r2SCAN meta-GGA run on Ca2MnIr3Ge4 (space group P-4m2) finished: worst-axis ρ0λ = 50.2 ×10⁻¹⁶ Ω m²
B3LYP run on W5B21 (space group P63/m) (remark: perhaps far from converged in the k-mesh; in the model cell's axes, which needn't be the real crystal's) finished: c11 = 629 GPa, c12 = 102 GPa, c13 = 138 GPa, c33 = 543 GPa, c44 = 252 GPa, c66 = 263 GPa
r2SCAN meta-GGA run on Rh8Pt2Al (space group C2/m) finished: mean ε2 over 800–2500 nm (interband only, no Drude term) = 116
r2SCAN meta-GGA run on LuTi2Ga4 (space group I4/mmm) finished: enthalpy of formation = -0.6 eV atom⁻¹
r2SCAN with HSE06 band edges run on Hf3SnO8 (space group P2), point defect Sn(i) (remark: further charges may be stable) finished: FWHM at room temperature of the luminescence from hole capture by a centre of charge +2 = 0.71 eV
r2SCAN+rVV10 run on tetragonal NbP(001)/NaTl-type LiGa(100) stack finished: smallest cross-interface atomic separation = 2.44 Å
r2SCAN+U+rVV10 run on Ni(H2PO4)2·2H2O (space group P21/c) finished: nickel electric field gradient (Vzz) = -1.76 ×10²¹ V/m², EFG asymmetry (Ni) = 0.10, Ni quadrupolar coupling constant CQ (absolute value) = 6.90 MHz, max. NQR freq. (Ni) = 3.45 MHz, phosphorus electric field gradient (Vzz) = 3.15 ×10²¹ V/m², EFG asymmetry (P) = 0.97
HSE06 hybrid DFT run on wurtzite AlN, (Si(Al)–Li(Al)) defect complex (remark: shallow levels aren't counted) finished: highest charge state in which the defect is stable = 1 e, lowest stable charge state q_min = -1 e
HSE06 hybrid DFT run on Pr2Ti2O5S2 (001) (space group I4/mmm), top layer S, then Pr, from the bulk band edges (remark: 4f levels left out) finished: VBM depth below vacuum = 6.7 eV
BEEF-vdW run on Ti4AsPS4 (space group P2/m) finished: enthalpy of formation = -1.2 eV atom⁻¹
MACE-MPA-0 (machine-learned potential) run on Pt2CuLi (space group Pmmm) finished: G_VRH = 43.99 GPa, E_VRH = 117.0 GPa, ν (Hill average) = 0.330, longitudinal sound speed in the polycrystalline material = 3.528 km/s, aggregate shear-wave velocity VS = 1.776 km/s, Debye temperature (elastic) = 247.7 K
r2SCAN meta-GGA run on LaPdCuGa2 (space group P4/nmm) finished: calculated density = 7.81 g cm⁻³
r2SCAN meta-GGA run on ordered Ba0.5Ca0.5Zn (space group Amm2) finished: magnetization = 0.035 T, spin polarization of the density of states at the Fermi level = 13 %
r2SCAN meta-GGA run on Ca3AlN (space group Pm-3m) finished: interband part of Im ε(ω) at a photon energy of 0.5 eV = 15, interband part of Im ε(ω) at a photon energy of 0.75 eV = 6.7, interband part of Im ε(ω) at a photon energy of 1 eV = 4.9, interband part of Im ε(ω) at a photon energy of 1.25 eV = 4.3, interband part of Im ε(ω) at a photon energy of 1.5 eV = 6.0, interband part of Im ε(ω) at a photon energy of 2 eV = 5.3
r2SCAN meta-GGA run on YMgAl2 (space group P4/mmm) (remark: metallic, and in good metals electrons carry most of the heat) finished: bulk/shear modulus ratio = 1.13, longitudinal elastic wave velocity (vl) = 6.63 km/s, shear-wave speed cs = 4.22 km/s, Debye velocity = 4.64 km/s, Debye temperature θD = 502 K, theoretical minimum κL = 1.1 W/mK
HSE06 hybrid DFT run on CaIrPd (space group Imma), cell parameters taken from CaIrNi (remark: doubtful: the k-mesh, or the interpolation on it, may be too coarse) finished: density of electronic states g(E) within roughly 0.2 eV on either side of the Fermi level = 0.419 states/eV per atom
r2SCAN+rVV10 run on LaGaBi2 (space group P6/mmm) finished: phonon free energy Fph(50 K) = 16 meV atom⁻¹, phonon free energy Fph(100 K) = 7 meV atom⁻¹, phonon free energy Fph(200 K) = -25 meV atom⁻¹, phonon free energy Fph(298 K) = -68 meV atom⁻¹, phonon free energy Fph(600 K) = -247 meV atom⁻¹, phonon free energy Fph(1000 K) = -545 meV atom⁻¹
r2SCAN meta-GGA run on Rb2CaBrClI2 (space group Immm) finished: CBM effective mass = 0.35 m_0
r2SCAN + SOC run on scheelite-type LaAsO4, free carriers (electrons) finished: 900 K Seebeck coefficient when doped to 1e+18 carriers per cubic centimeter = -791 μV K⁻¹, 900 K Seebeck coefficient when doped to 1e+19 carriers per cubic centimeter = -593 μV K⁻¹, 900 K Seebeck coefficient when doped to 1e+20 carriers per cubic centimeter = -395 μV K⁻¹, 900 K Seebeck coefficient when doped to 1e+21 carriers per cubic centimeter = -200 μV K⁻¹
HSE06 hybrid DFT run on C-type Y2O3, (N(O)–Ge(Y)) defect complex (remark: some electrons of Ge_Y–N_O(-3) may be the host's own; some electrons of Ge_Y(-3) may be the host's own) finished: pairing energy (EF at the CBM, > 0 is attractive) = -0.26 eV
r2SCAN meta-GGA run on Y3Zn8 (space group Immm) finished: volume per atom = 19 Å3/atom
r2SCAN+U run on VW4O12 (space group Fmmm) finished: Fermi-level DOS projected onto V 3d orbitals (per eV per V atom) = 0.022, Fermi-level DOS projected onto W 5d orbitals (per eV per W atom) = 0.23, Fermi-level DOS projected onto O 2p orbitals (per eV per O atom) = 0.018
r2SCAN+U run on Tl3Ni2PaO6 (space group C2/m) finished: number of electrons in occupied 6s states per Tl atom = 1.6, thallium 6s band centre (filled states only, valence band top at zero) = -4.15 eV, number of electrons in occupied 6p states per Tl atom = 0.9, thallium 6p band centre (filled states only, valence band top at zero) = -4.16 eV, number of electrons in occupied 3d states per Ni atom = 8.2, nickel 3d band centre (filled states only, valence band top at zero) = -2.99 eV
DFT-LDA run on U2PtC2 (space group I4/mmm) finished: enthalpy of formation = -0.2 eV atom⁻¹
r2SCAN meta-GGA run on WB on c-BN(001) finished: interfacial energy σ = 4.69 J/m2
r2SCAN+rVV10 run on CsPrZnTe3 (space group Cmcm) finished: average Bader volume of Cs = 39.6 Å^3, average Bader volume of Pr = 21.7 Å^3, average Bader volume of Zn = 17.1 Å^3, average Bader volume of Te = 48.9 Å^3
r2SCAN meta-GGA run on Sc2MgNb (space group P4/mmm) finished: absorption cross section per unit volume of a small sphere in water from 400 to 700 nm = 18 μm²/μm³, absorption cross section per unit volume of a small sphere in water from 700 to 1350 nm = 4.9 μm²/μm³
r2SCAN meta-GGA run on BiMgO(AsO4) (space group P-1), 600 K finished: third- to second-order force ratio F3/F2 in percent at classical thermal displacements = 21, four-phonon share of heat-carrying phonon scattering in per cent = 11, percent of lattice heat conduction due to interband phonon tunneling = 19
r2SCAN meta-GGA run on Ba2SrO3 (space group Fddd) finished: ε_inf = 3.79, ε0 − ε∞ = 33.9, refractive index = 1.95, double refraction = 0.003, reflectance R (hν < Eg) = 0.103, electronic polarizability = 13.7 Å³ per formula unit
r2SCAN+rVV10 run on ScAlSn (space group I4/mmm) (remark: doubtful: it includes the strain energy of another functional's geometry) finished: enthalpy of formation = -0.5 eV atom⁻¹
r2SCAN meta-GGA run on BaSnNb2O8 (space group C2/m) finished: niobium electric field gradient (Vzz) = 3.44 ×10²¹ V/m², EFG asymmetry (Nb) = 0.94, Nb quadrupolar coupling constant CQ (absolute value) = 26.6 MHz, max. NQR freq. (Nb) = 4.10 MHz
DFT-LDA run on NiCuSb2 (10-10) (space group P-3m1), 7.0 Å thick finished: theoretical bandgap energy = 0.0 eV